According to r2SCAN+rVV10, C$_{17}$H$_{14}$AuClN$_{2}$ (space group P-1) has a V$_{zz}$(Cl) of 14.5 ×10²¹ V/m², an EFG asymmetry parameter η at the Cl site of 0.03, a modulus of the chlorine nuclear quadrupole coupling e²Qq/h of 28.6 MHz and a highest nuclear quadrupole resonance frequency of chlorine of 14.3 MHz.

At the r2SCAN level, ScLaO$_{2}$S (space group P4mm) shows a V$_{zz}$(S) of 1.07 ×10²¹ V/m², an EFG asymmetry parameter η at the S site of 0.00, a modulus of the sulfur nuclear quadrupole coupling e²Qq/h of 1.80 MHz and a highest nuclear quadrupole resonance frequency of sulfur of 0.902 MHz.

According to r2SCAN, potassium orthophosphate (K$_{3}$PO$_{4}$) (space group Pnma) has a V$_{zz}$(P) of 0.47 ×10²¹ V/m² and an EFG asymmetry parameter η at the P site of 0.84.

According to r2SCAN, Ag$_{3}$IO$_{6}$ (space group C2/m) has a V$_{zz}$(I) of -11.3 ×10²¹ V/m², an EFG asymmetry parameter η at the I site of 0.06, a modulus of the iodine nuclear quadrupole coupling e²Qq/h of 189 MHz and a highest nuclear quadrupole resonance frequency of iodine of 56.5 MHz.

According to r2SCAN, jeppeite (K2Ti6O13) (space group C2/m) has a V$_{zz}$(K) of 2.21 ×10²¹ V/m², an EFG asymmetry parameter η at the K site of 0.34, a modulus of the potassium nuclear quadrupole coupling e²Qq/h of 3.22 MHz and a highest nuclear quadrupole resonance frequency of potassium of 1.64 MHz.

According to r2SCAN, LaRh3Zn2 (space group P6/mmm) has a V$_{zz}$(Zn) of -7.50 ×10²¹ V/m², an EFG asymmetry parameter η at the Zn site of 0.00, a modulus of the zinc nuclear quadrupole coupling e²Qq/h of 22.1 MHz and a highest nuclear quadrupole resonance frequency of zinc of 6.63 MHz.

According to r2SCAN+U, chromium orthovanadate (CrVO$_{4}$) (space group P2/c) has a V$_{zz}$(Cr) of -0.30 ×10²¹ V/m², an EFG asymmetry parameter η at the Cr site of 0.94, a modulus of the chromium nuclear quadrupole coupling e²Qq/h of 1.09 MHz, a highest nuclear quadrupole resonance frequency of chromium of 0.620 MHz, a V$_{zz}$(V) of 3.78 ×10²¹ V/m² and an EFG asymmetry parameter η at the V site of 0.97.

According to r2SCAN+rVV10, InNaRb$_{2}$P$_{2}$ (space group Ibam) has a V$_{zz}$(Rb) of -2.56 ×10²¹ V/m², an EFG asymmetry parameter η at the Rb site of 0.13, a modulus of the rubidium nuclear quadrupole coupling e²Qq/h of 8.26 MHz, a highest nuclear quadrupole resonance frequency of rubidium of 4.14 MHz, a V$_{zz}$(Na) of 0.98 ×10²¹ V/m² and an EFG asymmetry parameter η at the Na site of 0.21.

At the r2SCAN level, FrIF4 (space group I4/mcm) shows a V$_{zz}$(Fr) of 5.28 ×10²¹ V/m², an EFG asymmetry parameter η at the Fr site of 0.00, a V$_{zz}$(I) of -223 ×10²¹ V/m², an EFG asymmetry parameter η at the I site of 0.00, a modulus of the iodine nuclear quadrupole coupling e²Qq/h of 3713 MHz and a highest nuclear quadrupole resonance frequency of iodine of 1114 MHz.

According to r2SCAN, Ga$_{9}$In$_{2}$Mg (space group P4/mmm) has a V$_{zz}$(Mg) of 0.31 ×10²¹ V/m², an EFG asymmetry parameter η at the Mg site of 0.00, a modulus of the magnesium nuclear quadrupole coupling e²Qq/h of 1.49 MHz, a highest nuclear quadrupole resonance frequency of magnesium of 0.446 MHz, a V$_{zz}$(In) of 3.43 ×10²¹ V/m² and an EFG asymmetry parameter η at the In site of 0.00.

According to r2SCAN, Al$_{2}$ZnSe$_{2}$S$_{2}$ (space group C2) has a V$_{zz}$(S) of -8.18 ×10²¹ V/m², an EFG asymmetry parameter η at the S site of 0.18, a modulus of the sulfur nuclear quadrupole coupling e²Qq/h of 13.7 MHz and a highest nuclear quadrupole resonance frequency of sulfur of 6.90 MHz.

According to r2SCAN+U+rVV10, K2CdCrCl6 (space group P21/c) has a V$_{zz}$(K) of 0.50 ×10²¹ V/m², an EFG asymmetry parameter η at the K site of 0.75, a modulus of the potassium nuclear quadrupole coupling e²Qq/h of 0.733 MHz, a highest nuclear quadrupole resonance frequency of potassium of 0.399 MHz, a V$_{zz}$(Cd) of -11.3 ×10²¹ V/m² and an EFG asymmetry parameter η at the Cd site of 0.36.

According to r2SCAN, Ca2LaSbO6 (space group R-3) has a V$_{zz}$(Ca) of 3.65 ×10²¹ V/m², an EFG asymmetry parameter η at the Ca site of 0.00, a modulus of the calcium nuclear quadrupole coupling e²Qq/h of 3.60 MHz, a highest nuclear quadrupole resonance frequency of calcium of 0.772 MHz, a V$_{zz}$(La) of 13.6 ×10²¹ V/m² and an EFG asymmetry parameter η at the La site of 0.00.

At the r2SCAN+U level, Ni2PdNpO8 (space group Cmmm, #65) shows a V$_{zz}$(Ni) of 0.22 ×10²¹ V/m², an EFG asymmetry parameter η at the Ni site of 0.76, a modulus of the nickel nuclear quadrupole coupling e²Qq/h of 0.881 MHz and a highest nuclear quadrupole resonance frequency of nickel of 0.481 MHz.

According to r2SCAN, VLaCa$_{2}$N$_{4}$ (space group Pmn2$_{1}$) has a V$_{zz}$(Ca) of -2.43 ×10²¹ V/m², an EFG asymmetry parameter η at the Ca site of 0.76, a modulus of the calcium nuclear quadrupole coupling e²Qq/h of 2.39 MHz, a highest nuclear quadrupole resonance frequency of calcium of 0.481 MHz, a V$_{zz}$(La) of 2.85 ×10²¹ V/m² and an EFG asymmetry parameter η at the La site of 0.76.

At the r2SCAN level, SnCu$_{2}$Sr$_{2}$ (space group C2/c) shows a V$_{zz}$(Sr) of 3.95 ×10²¹ V/m², an EFG asymmetry parameter η at the Sr site of 0.49, a modulus of the strontium nuclear quadrupole coupling e²Qq/h of 29.1 MHz, a highest nuclear quadrupole resonance frequency of strontium of 4.76 MHz, a V$_{zz}$(Cu) of 8.27 ×10²¹ V/m² and an EFG asymmetry parameter η at the Cu site of 0.13.